First-principles data

| Formula | Space group | Method | Result |
|---|---|---|---|
| V6GaAl5 | Immm, #71 | r2SCAN + SOC | magnetocrystalline anisotropy coefficient 0.25 MJ/m³; magnetocrystalline anisotropy (MCA) 0.045 meV per magnetic atom |
| MnIr2Zn | Fm-3m, #225 | r2SCAN + SOC | magnetocrystalline anisotropy coefficient 20.2 MJ/m³; magnetocrystalline anisotropy (MCA) 6.9 meV per magnetic atom |
| W2MnFe3 | P63/mmc, #194 | r2SCAN + SOC | magnetocrystalline anisotropy coefficient -18.9 MJ/m³; magnetocrystalline anisotropy (MCA) -2.2 meV per magnetic atom; net spin magnetization 0.33 T |
| V3MnRu2 | P4/mmm, #123 | r2SCAN + SOC | magnetocrystalline anisotropy coefficient -0.36 MJ/m³; magnetocrystalline anisotropy (MCA) -0.045 meV per magnetic atom; net spin magnetization 0.15 T |
| Mn2ZrF8 | I-4 | r2SCAN + SOC | magnetocrystalline anisotropy coefficient 0.035 MJ/m³; magnetocrystalline anisotropy (MCA) 0.015 meV per magnetic atom |
| CrV2Se4S2 | P3m1, #156 | r2SCAN + SOC | magnetocrystalline anisotropy coefficient -0.74 MJ/m³; magnetocrystalline anisotropy (MCA) -0.28 meV per magnetic atom |
| FeCoRh6 | P4/mmm, #123 | r2SCAN + SOC | magnetocrystalline anisotropy coefficient 0.14 MJ/m³; magnetocrystalline anisotropy (MCA) 0.047 meV per magnetic atom; anisotropy field 0.40 T; magnetic hardness parameter κ 0.48; BH_max limit 153 kJ/m³; net spin magnetization 0.88 T |
| MgCr2V2S8 | Imm2, #44 | r2SCAN + SOC | magnetocrystalline anisotropy coefficient 0.049 MJ/m³; magnetocrystalline anisotropy (MCA) 0.019 meV per magnetic atom; net spin magnetization 0.38 T |
| BaMn3As3 | P63/m, #176 | r2SCAN + SOC | magnetocrystalline anisotropy coefficient -1.19 MJ/m³; magnetocrystalline anisotropy (MCA) -0.38 meV per magnetic atom |
| FeCu4Au5 | P4/mmm | r2SCAN + SOC | magnetocrystalline anisotropy coefficient -1.43 MJ/m³; magnetocrystalline anisotropy (MCA) -1.3 meV per magnetic atom |
| MnRhZn2 | Fm-3m | r2SCAN + SOC | magnetocrystalline anisotropy coefficient -1.36 MJ/m³; magnetocrystalline anisotropy (MCA) -0.46 meV per magnetic atom |
| BaCrF4 | I4/mcm, #140 | r2SCAN + SOC | magnetocrystalline anisotropy coefficient -0.32 MJ/m³; magnetocrystalline anisotropy (MCA) -0.20 meV per magnetic atom; net spin magnetization 0.46 T |
| Y2Ni9Ga | Cmmm, #65 | r2SCAN + SOC | magnetocrystalline anisotropy coefficient 0.12 MJ/m³; magnetocrystalline anisotropy (MCA) 0.042 meV per magnetic atom; net spin magnetization 0.13 T |
| TaMn5Al4 | P4/mmm, #123 | r2SCAN + SOC | magnetocrystalline anisotropy coefficient 2.91 MJ/m³; magnetocrystalline anisotropy (MCA) 0.53 meV per magnetic atom |
| MnSbTe4 | C2/m | r2SCAN + SOC | magnetocrystalline anisotropy coefficient 1.38 MJ/m³; magnetocrystalline anisotropy (MCA) 1.5 meV per magnetic atom; net spin magnetization 0.19 T |